formula; space group; method; birefringence Δn; index of refraction (n)
tetragonal Tl2BaO4; I4/m, No. 87; r2SCANh, of the electrons alone, at long wavelengths; 0.131; 1.981
rhombohedral MgZrO3; R3c, No. 161; HSE06, of the electrons alone, at long wavelengths; 0.031; 1.952